At the PBE level, MnZnTe₂ in R3m (remark: not the ground state) shows a magnetic moment of 5.0 μB/formula unit. According to r²SCAN+rVV10, Sr₂Mn₂SnO₈ in C2/m (remark: other calculations of this phase find no net moment) has a magnetic moment per formula unit of 6.00 μB. At the r²SCAN+rVV10 level, NiPdP₄ in P2₁/c shows a net magnetic moment of 0.00 μB per formula unit. At the r2SCAN level, orthorhombic barium dihydride shows a magnetic moment per formula unit of 0.00 μB.